DFT results

According to r2SCAN, Y4NiAu3 in Pmm2 has a ⟨V$_{Bader}$⟩(Y) of 16.3 Å3, a ⟨V$_{Bader}$⟩(Ni) of 25.0 Å3 and a ⟨V$_{Bader}$⟩(Au) of 31.1 Å3.
At the B3PW91 level, Cu$_{2}$GaBTe$_{4}$ in I$\bar{4}$ (-0.5% strain applied along the [100] axis) shows a calculated bandgap of 1.96 eV.
At the r2SCAN level, Y$_{3}$Ni$_{2}$PdIn$_{3}$ in P$\bar{6}$2m shows a real part of the dielectric constant at a wavelength of 633 nm of 2.8 and an ε″(633 nm) of 17.
According to r2SCAN, Ca2ZnIn2 in Amm2 has a bulk elastic modulus of 40 GPa.
At the r2SCAN level, NbMnRuSn in F$\bar{4}$3m shows a perceptual lightness L* of 76, a CIELAB a* of 1, a CIE 1976 b* coordinate of -2 and a CIELAB chroma C* of 2.
At the r2SCAN level, Pb$_{2}$(OH)$_{2}$BrCl in Cm shows an electron effective mass m$_{e}$* along the a direction of 0.26 m0, an electron effective mass along the b axis of 0.41 m0 and an effective mass of electrons along the ab-plane normal of 1.6 m0.
At the r2SCAN + SOC level, hole carriers in Sr$_{2}$NI in R$\bar{3}$m (remark: The holes are so heavy that they may hop rather than move in bands, which the calculation assumes) shows a Seebeck coefficient (1e+18 cm⁻³ doping, 900 K) of 929 uV/K, a Seebeck coefficient (1e+19 cm⁻³ doping, 900 K) of 731 uV/K, a Seebeck coefficient (1e+20 cm⁻³ doping, 900 K) of 532 uV/K and a Seebeck coefficient (1e+21 cm⁻³ doping, 900 K) of 333 uV/K.
According to r2SCAN, a Chevrel-phase Mo$_{3}$S$_{4}$(10$\bar{1}$1) slab (top layer S, then MoS) has a tensile surface stress τ averaged over in-plane directions of -0.9 N/m.
According to r2SCAN+U+rVV10, MnGa$_{2}$I$_{2}$Br$_{6}$ in C2/m has a total magnetic moment per atom of 0.00 μ_B/atom.
According to r2SCAN+rVV10, V$_{5}$Se$_{4}$S$_{4}$ in C2/m has a calculated bandgap of 0.22 eV.
At the r2SCAN+rVV10 level, PSe in C2/m shows a ΔH$_{f}$ of -0.03 eV per atom.
According to Boltzmann equation in r2SCAN, Ag$_{2}$HgGeTe$_{4}$ in I$\bar{4}$ (remark: without scattering by electrons) has a max-to-min anisotropy ratio of the phonon thermal conductivity at room temperature from r²SCAN BTE calculations of 1.18, a lowest principal lattice thermal conductivity at room temperature from the phonon Boltzmann equation with r2SCAN force constants of 0.51 W/(m·K) and a mean phonon thermal conductivity at room temperature calculated with the r2SCAN functional of 0.573 W/(m·K).